Simulation summary

At the r2SCAN+U and HSE06 level, CrVO3 [R-3, No. 148] shows a static permittivity of 12.9.

At the r2SCAN level, Hf2Ta2Ru [I4/mmm, No. 139] shows a resistivity times mean free path along worst axis of 24.6 ×10⁻¹⁶ Ω m².

According to r2SCAN+rVV10 shifted to the HSE06 gap, Rb2NaAgSe2 [Ibam, No. 72] has a theoretical onset above band gap of 0.11 eV, an onset of direct absorption at 10 per μm of 3.47 eV, a direct absorption at 589 nm of 0.00 per μm and an efficiency of an ideal solar cell 0.5 μm thick by direct absorption of 16.4 %.

According to r2SCAN, a SrVO3/diamond (001) Schottky junction has an interface energy of 2.20 J/m².

According to r2SCAN+U, MnGeTeO6 [P312, No. 149] (300 K) has a lattice thermal conductivity (a) of 13 W/(m K), a lattice thermal conductivity (b) of 13 W/(m K) and a lattice thermal conductivity (c) of 5.9 W/(m K).

According to r2SCAN, AgAl3 [Pmmn, No. 59] has a density of states within about 0.2 eV of the Fermi level of 0.280 states/eV per atom.

According to r2SCAN, D03 Fe3Si (300 K) has a median free path (heat carriers) of 7.1 nm, a median speed (heat carriers) of 3.3 km/s and a median lifetime (heat carriers) of 2.2 ps.

At the r2SCAN shifted to the HSE06 gap level, Sc2Se3 [R-3c, No. 167] shows a theoretical onset above band gap of 0.19 eV, an onset of direct absorption at 10 per μm of 2.59 eV, a direct absorption at 589 nm of 0.00 per μm and an efficiency of an ideal solar cell 0.5 μm thick by direct absorption of 16.9 %.

At the HSE06 level, Cs2Cu3VF12 [C2/m, No. 12] shows a theoretical band gap of 3.29 eV.

At the PBEsol level, LaZrB4 [P6/mmm] shows a volume of 11.7 Å³/atom.

According to PET-OMat-S (machine-learned potential), cubic Cs2NaAlF6 [Fm-3m, No. 225] (biaxially strained by +2% in the (001) plane) (remark: without LO-TO splitting) has a top optical phonon of 497 cm-1.

According to r2SCAN, BaGa2SiSe6 [P1, No. 1] has an energy of formation of -1.05 eV/atom.

According to r2SCAN+U, ZnCoFe4O8 [F-43m, No. 216] has a bulk modulus of 184 GPa.

At the r2SCAN level, Ni2InO4 [Fd-3m, No. 227] shows a Curie temperature of 209 K, a mean field temperature of 263 K, a Curie Weiss temperature of 263 K and a magnon bandwidth of 129 meV.

According to r2SCAN+rVV10, MnH2Se2 [C2/m, No. 12] has a colour CIELAB (L*) of 63, a colour CIELAB (a*) of 0.00, a colour CIELAB (b*) of -2 and a colour CIELAB (C*) of 2.

According to PBEsol, the (110) surface of Ti5Ru4Cu [P4/m] (14.4 Å film) has a work function of 3.89 eV.

According to r2SCAN, WCo3Al2 [P4/mmm, No. 123] has a density of states within about 0.2 eV of the Fermi level of 0.395 states/eV per atom.

According to r2SCAN, LiCuInF6 [P4_2nm, No. 102] has an electron mass (in the ab plane) of 35 m_e.

At the OFR2 level, Ga3Al2P4Sb [Imm2] (+3% biaxial strain in the (001) plane) shows a hole mass (harmonic mean over directions) of 0.248 m_e.

According to r2SCAN, CaAgAu2 [Pmmn] has a permittivity at 633 nm (ε1) of -17 and a permittivity at 633 nm (ε2) of 11.

According to r2SCAN, Zr2Ge [I4/mcm] has a theoretical band gap of 0.00 eV.

At the r2SCAN + SOC level, mobile holes (h⁺) in CaBi2O6 [P4_2/mnm, No. 136] (remark: The undoped crystal's own electrons and holes change the coefficient by 10 μV/K or more up to 10¹⁹ per cm³ at 300 K, up to 10²⁰ at 600 K and up to 10²¹ at 900 K, and the second set's often at heavier doping and lower temperature too. Those values, of which some even have their sign reversed, hang on the gap, and on giving electrons and holes the same relaxation time. r2SCAN usually makes a gap too narrow. HSE06 gives these bands a gap of 0.99 eV) shows a Seebeck coefficient at 900 K (doping 1e+18 per cm³) of -121 μV/K, a Seebeck coefficient at 900 K (doping 1e+19 per cm³) of -115 μV/K and a Seebeck coefficient at 900 K (doping 1e+21 per cm³) of 151 μV/K.

At the r2SCAN+rVV10 level, C20H36N2O4 [P-1] shows an energy above hull of 97 meV/atom, a cohesive energy of 4.45 eV/atom and a density of 1.22 g/cm³.

At the r2SCAN + SOC level, ScCo2RhC [P4/mmm] shows an orbital moments (spins along a, Co) of 0.041 μB.

According to r2SCAN, Nb12Al3Sb [Pmmm] has a resistivity times mean free path along worst axis of 14.5 ×10⁻¹⁶ Ω m².

At the r2SCAN level, ullmannite-type PdSbS shows a bulk modulus of 95 GPa.

At the r2SCAN+rVV10 level, NdYI6 [C2, No. 5] shows a nearest neighbours (Y–I) of 3.03 Å and a nearest neighbours (Nd–I) of 3.11 Å.

According to r2SCAN, Zr4BiAs2P [P-6m2] has an electrons per atom (filled shells, As 4s) of 1.5, a band centre from the Fermi level (filled shells, As 4s) of -12.04 eV, an electrons per atom (filled shells, As 4p) of 3.7, a band centre from the Fermi level (filled shells, As 4p) of -4.12 eV, an electrons per atom (filled shells, P 3p) of 3.9 and a band centre from the Fermi level (filled shells, P 3p) of -3.46 eV.

At the r2SCAN+rVV10 level, AgAlBrCl3 [P1, No. 1] shows a band centre from the valence band top (filled shells, Cl 3p) of -2.53 eV.

According to PBEsol, the (010) CsZnInP2 surface [C2/m, No. 12] (6.2 Å thin film) has a surface energy of 0.53 J/m2.

According to r2SCAN, Ti2IrPtCu2In2 [P-4m2, No. 115] has a wavelength (dip in reflectance) of 480 nm and a reflectance (dip in reflectance) of 41 %.

According to r2SCAN, Nb3Pd [Cmmm, No. 65] has a states at the Fermi level per eV per atom of its element (Nb 4d) of 0.81 and a states at the Fermi level per eV per atom of its element (Pd 4d) of 0.26.